Computed values

[r2SCAN] LaRhCuZn (space group R3m): electric field gradient Vzz at Cu = 5.91 ×10²¹ V/m², copper electric field gradient (EFG) asymmetry parameter = 0.00, Cu quadrupolar coupling constant CQ (absolute value) = 31.4 MHz, highest ν_NQR(Cu) = 15.7 MHz, electric field gradient Vzz at Zn = 8.22 ×10²¹ V/m², zinc electric field gradient (EFG) asymmetry parameter = 0.00
[r2SCAN] YSc2Ni (space group Immm): electric field gradient Vzz at Y = -4.54 ×10²¹ V/m², yttrium electric field gradient (EFG) asymmetry parameter = 0.75, electric field gradient Vzz at Sc = 3.27 ×10²¹ V/m², scandium electric field gradient (EFG) asymmetry parameter = 0.17, Sc quadrupolar coupling constant CQ (absolute value) = 17.4 MHz, highest ν_NQR(Sc) = 3.72 MHz
[r2SCAN] Ag5Mg3F12 (space group P-62m): electric field gradient Vzz at Mg = 0.93 ×10²¹ V/m², magnesium electric field gradient (EFG) asymmetry parameter = 0.26, Mg quadrupolar coupling constant CQ (absolute value) = 4.47 MHz, highest ν_NQR(Mg) = 1.32 MHz
[r2SCAN] ordered TiSb₀.₅P₀.₅ (space group P6₃/mmc): electric field gradient Vzz at Ti = -0.86 ×10²¹ V/m², titanium electric field gradient (EFG) asymmetry parameter = 0.00, Ti quadrupolar coupling constant CQ (absolute value) = 5.13 MHz, highest ν_NQR(Ti) = 1.10 MHz, electric field gradient Vzz at Sb = -9.18 ×10²¹ V/m², antimony electric field gradient (EFG) asymmetry parameter = 0.00
[r2SCAN] Ag₂ClF (space group Cmce): electric field gradient Vzz at Cl = 6.99 ×10²¹ V/m², chlorine electric field gradient (EFG) asymmetry parameter = 0.90, Cl quadrupolar coupling constant CQ (absolute value) = 13.8 MHz, highest ν_NQR(Cl) = 7.79 MHz, electric field gradient Vzz at F = 4.96 ×10²¹ V/m², fluorine electric field gradient (EFG) asymmetry parameter = 0.63
[r2SCAN] Sc₂ZrGa₃ (space group Cmmm): electric field gradient Vzz at Sc = -0.27 ×10²¹ V/m², scandium electric field gradient (EFG) asymmetry parameter = 0.60, Sc quadrupolar coupling constant CQ (absolute value) = 1.43 MHz, highest ν_NQR(Sc) = 0.294 MHz, electric field gradient Vzz at Zr = -2.29 ×10²¹ V/m², zirconium electric field gradient (EFG) asymmetry parameter = 0.68
[r2SCAN] Sr₂Pt₃Al₈ (space group P4₂/nmc): electric field gradient Vzz at Sr = -3.34 ×10²¹ V/m², strontium electric field gradient (EFG) asymmetry parameter = 0.74, Sr quadrupolar coupling constant CQ (absolute value) = 24.6 MHz, highest ν_NQR(Sr) = 3.91 MHz
[r2SCAN+rVV10] MgI₂·2H₂O (space group C2/m): electric field gradient Vzz at I = 10.1 ×10²¹ V/m², iodine electric field gradient (EFG) asymmetry parameter = 0.75, I quadrupolar coupling constant CQ (absolute value) = 168 MHz, highest ν_NQR(I) = 46.4 MHz
[r2SCAN] Nb2VB2 (space group P4/mbm): electric field gradient Vzz at Nb = -1.91 ×10²¹ V/m², niobium electric field gradient (EFG) asymmetry parameter = 0.22, Nb quadrupolar coupling constant CQ (absolute value) = 14.8 MHz, highest ν_NQR(Nb) = 2.46 MHz, electric field gradient Vzz at V = 1.28 ×10²¹ V/m², vanadium electric field gradient (EFG) asymmetry parameter = 0.00
[r2SCAN+rVV10] K2RaSnPo4 (space group I-42m): electric field gradient Vzz at Sn = 0.47 ×10²¹ V/m², tin electric field gradient (EFG) asymmetry parameter = 0.00, electric field gradient Vzz at Po = 125 ×10²¹ V/m², polonium electric field gradient (EFG) asymmetry parameter = 0.13
[r2SCAN] Ti₂Cu₄Zn₃ (space group P3̄m1): electric field gradient Vzz at Ti = 0.48 ×10²¹ V/m², titanium electric field gradient (EFG) asymmetry parameter = 0.00, Ti quadrupolar coupling constant CQ (absolute value) = 2.85 MHz, highest ν_NQR(Ti) = 0.611 MHz
[r2SCAN] ScZr₂ZnN (space group P4/mmm): electric field gradient Vzz at Sc = -7.35 ×10²¹ V/m², scandium electric field gradient (EFG) asymmetry parameter = 0.00, Sc quadrupolar coupling constant CQ (absolute value) = 39.1 MHz, highest ν_NQR(Sc) = 8.38 MHz, electric field gradient Vzz at Zr = -16.8 ×10²¹ V/m², zirconium electric field gradient (EFG) asymmetry parameter = 0.31
[r2SCAN] La6PtAg (space group I4/mmm): electric field gradient Vzz at Ag = -6.99 ×10²¹ V/m², silver electric field gradient (EFG) asymmetry parameter = 0.00
[r2SCAN] GdAu2(SO4)4 (space group C2/m): electric field gradient Vzz at Gd = 2.58 ×10²¹ V/m², gadolinium electric field gradient (EFG) asymmetry parameter = 0.65, Gd quadrupolar coupling constant CQ (absolute value) = 79.2 MHz, highest ν_NQR(Gd) = 42.3 MHz, electric field gradient Vzz at S = 2.76 ×10²¹ V/m², sulfur electric field gradient (EFG) asymmetry parameter = 0.41
[r2SCAN] Nb₆CoGa₂ (space group P6̄2m): electric field gradient Vzz at Co = 5.16 ×10²¹ V/m², cobalt electric field gradient (EFG) asymmetry parameter = 0.00, Co quadrupolar coupling constant CQ (absolute value) = 52.5 MHz, highest ν_NQR(Co) = 11.2 MHz, electric field gradient Vzz at Ga = 5.46 ×10²¹ V/m², gallium electric field gradient (EFG) asymmetry parameter = 0.00
[r2SCAN+rVV10] CsKBeBr₄ (space group P2₁/m): electric field gradient Vzz at Cs = 3.53 ×10²¹ V/m², cesium electric field gradient (EFG) asymmetry parameter = 0.31, Cs quadrupolar coupling constant CQ (absolute value) = 0.293 MHz, highest ν_NQR(Cs) = 0.062 MHz, electric field gradient Vzz at K = 1.14 ×10²¹ V/m², potassium electric field gradient (EFG) asymmetry parameter = 0.54
[r2SCAN+U+rVV10] K₃Mn₂I₈ (space group R3̄m): electric field gradient Vzz at Mn = -2.27 ×10²¹ V/m², manganese electric field gradient (EFG) asymmetry parameter = 0.00, Mn quadrupolar coupling constant CQ (absolute value) = 18.1 MHz, highest ν_NQR(Mn) = 5.42 MHz
[r2SCAN] Rb2K2RhO4 (space group C2/m): electric field gradient Vzz at Rb = -7.92 ×10²¹ V/m², rubidium electric field gradient (EFG) asymmetry parameter = 0.78, Rb quadrupolar coupling constant CQ (absolute value) = 25.6 MHz, highest ν_NQR(Rb) = 14.0 MHz, electric field gradient Vzz at K = 3.58 ×10²¹ V/m², potassium electric field gradient (EFG) asymmetry parameter = 0.18
[r2SCAN] URuGa (space group P6̄2m): electric field gradient Vzz at Ga = -5.26 ×10²¹ V/m², gallium electric field gradient (EFG) asymmetry parameter = 0.52, Ga quadrupolar coupling constant CQ (absolute value) = 21.8 MHz, highest ν_NQR(Ga) = 11.4 MHz
[r2SCAN] SrPt₆Al₁₂ (space group R3̄m): electric field gradient Vzz at Sr = -1.27 ×10²¹ V/m², strontium electric field gradient (EFG) asymmetry parameter = 0.00, Sr quadrupolar coupling constant CQ (absolute value) = 9.36 MHz, highest ν_NQR(Sr) = 1.56 MHz
[r2SCAN] NaInS₂ (space group R3̄m): electric field gradient Vzz at Na = -0.23 ×10²¹ V/m², sodium electric field gradient (EFG) asymmetry parameter = 0.00, Na quadrupolar coupling constant CQ (absolute value) = 0.571 MHz, highest ν_NQR(Na) = 0.286 MHz, electric field gradient Vzz at In = 1.10 ×10²¹ V/m², indium electric field gradient (EFG) asymmetry parameter = 0.00
[r2SCAN] Sc4RhIn12 (space group Im-3m): electric field gradient Vzz at Sc = 1.68 ×10²¹ V/m², scandium electric field gradient (EFG) asymmetry parameter = 0.00, Sc quadrupolar coupling constant CQ (absolute value) = 8.93 MHz, highest ν_NQR(Sc) = 1.91 MHz, electric field gradient Vzz at Rh = 0.00 ×10²¹ V/m²
[r2SCAN] Ca₃Pt₂Zn (space group Pnma): electric field gradient Vzz at Zn = 8.41 ×10²¹ V/m², zinc electric field gradient (EFG) asymmetry parameter = 0.02, Zn quadrupolar coupling constant CQ (absolute value) = 24.8 MHz, highest ν_NQR(Zn) = 7.44 MHz
[r2SCAN] ε-diiron nitride: electric field gradient Vzz at Fe = 3.69 ×10²¹ V/m², iron electric field gradient (EFG) asymmetry parameter = 0.26